xenotime TbPO4(110) covered by fluorite CaF2(111), fit 2 by r2SCAN+rVV10 => ideal work of separation 1.05 J m⁻², d_min (film–substrate) 2.16 Å, interface dipole Δ -1.50 eV
R-3m MoB2(10-14) on P-3m1 SrZn2As2(10-11) by r2SCAN+rVV10 (remark: this method failed a lab check: work of separation) => ideal work of separation 1.44 J m⁻²
P42/mnm RuO2(100) on R3m MoS2(0001) by r2SCAN+rVV10 (remark: this method failed a lab check: work of separation) => ideal work of separation 0.304 J m⁻²
F-43m SiGe(110) on I-42d ZnGeP2(110) by r2SCAN+rVV10 => ideal work of separation 2.55 J m⁻², d_min (film–substrate) 2.25 Å, interface dipole Δ 0.08 eV
cubic BaNbO3(111) covered by hexagonal Pd2Ge(11-21) by r2SCAN+rVV10 => ideal work of separation 2.88 J m⁻², d_min (film–substrate) 2.67 Å, work function difference (Pd2Ge minus BaNbO3) 0.81 eV
hexagonal Hf5Si3(0001) covered by hexagonal Ru(0001) by r2SCAN+rVV10 => ideal work of separation 4.42 J m⁻², d_min (film–substrate) 2.38 Å, work function difference (Ru minus Hf5Si3) 1.02 eV
tetragonal GeO2(110) covered by cubic Fe(110), fit 2 by r2SCAN+rVV10 (remark: this method failed a lab check: work of separation) => ideal work of separation 2.02 J m⁻²
cubic LiZn(110) covered by CsCl-type YbPd(110) by r2SCAN+rVV10 => ideal work of separation 1.93 J m⁻², d_min (film–substrate) 2.61 Å, work function difference (YbPd minus LiZn) -0.54 eV
I41/amd Sn(110) on C2/m TaSb2(20-1) by r2SCAN+rVV10 => ideal work of separation 1.23 J m⁻², d_min (film–substrate) 2.86 Å, work function difference (Sn minus TaSb2) -0.363 eV
rhombohedral Bi2Te2S(0001) covered by fergusonite GdNbO4(010) by r2SCAN+rVV10 => ideal work of separation 0.320 J m⁻², d_min (film–substrate) 3.18 Å, interface dipole Δ 0.148 eV
interface between NiAl(110) and rhombohedral MoB2-structured MoB2(10−14) by r2SCAN+rVV10 => ideal work of separation 3.25 J m⁻², interfacial work of adhesion (bounded above by 2γ of the metal) 3.25 J m⁻², Young–Dupré contact angle 51 °, interfacial separation 1.64 Å
interface between Mo(110) and rock salt-structured ZrN(001) by r2SCAN+rVV10 => ideal work of separation 3.27 J m⁻², interfacial work of adhesion (bounded above by 2γ of the metal) 3.27 J m⁻², Young–Dupré contact angle 92 °, interfacial separation 2.30 Å
I-42m Cu2HgGeS4(103) on I-42d CuInS2(103) by r2SCAN+rVV10 => ideal work of separation 1.44 J m⁻², d_min (film–substrate) 2.28 Å, interface dipole Δ -0.351 eV
hexagonal Ru2B3(10-12) covered by cubic ZrRh3(100) by r2SCAN+rVV10 => ideal work of separation 4.89 J m⁻², d_min (film–substrate) 1.97 Å, work function difference (ZrRh3 minus Ru2B3) -0.28 eV
Cmcm Ta3N5(001) on R-3m GeSb2Te4(0001) by r2SCAN+rVV10 => ideal work of separation 0.59 J m⁻², d_min (film–substrate) 2.97 Å, interface dipole Δ 0.43 eV
orthorhombic SrHfO3(010) covered by trigonal SrMg2Sb2(0001) by r2SCAN+rVV10 => ideal work of separation 1.29 J m⁻², d_min (film–substrate) 2.05 Å, interface dipole Δ 1.40 eV
cubic Ar(100) covered by orthorhombic SrBi2Ta2O9(100) by r2SCAN+rVV10 => ideal work of separation 0.11 J m⁻², d_min (film–substrate) 3.24 Å, interface dipole Δ 0.33 eV
tetragonal CuInSe2(110) covered by cubic PbTiO3(110) by r2SCAN+rVV10 => ideal work of separation 0.972 J m⁻², d_min (film–substrate) 2.18 Å
orthorhombic YGe3(001) covered by rhombohedral Y2C(0001) by r2SCAN+rVV10 => ideal work of separation 2.31 J m⁻², d_min (film–substrate) 2.78 Å, work function difference (Y2C minus YGe3) 0.03 eV
rhombohedral RbPrSe2(10-14) covered by fluorite CaF2(110), fit 2 by r2SCAN+rVV10 => ideal work of separation 0.487 J m⁻², d_min (film–substrate) 2.31 Å, interface dipole Δ -1.23 eV
cubic SrTiO3(100) covered by fcc Cu(100) by r2SCAN+rVV10 (remark: this method failed a lab check: work of separation) => ideal work of separation 1.35 J m⁻²
interface between CuZn(110) and rock salt-structured ZrC(001) by r2SCAN+rVV10 => ideal work of separation 2.27 J m⁻², interfacial work of adhesion (bounded above by 2γ of the metal) 2.27 J m⁻², Young–Dupré contact angle 66.1 °, interfacial separation 2.32 Å
I41/amd TiO2(101) on P-3m1 MgCl2(0001) by r2SCAN+rVV10 => ideal work of separation 0.21 J m⁻², d_min (film–substrate) 2.90 Å, interface dipole Δ 0.06 eV
P63mc AlN(0001)B on F-43m SiC(111)A, fit 2 by r2SCAN+rVV10 => ideal work of separation 7.19 J m⁻², d_min (film–substrate) 1.82 Å, interface dipole Δ -1.69 eV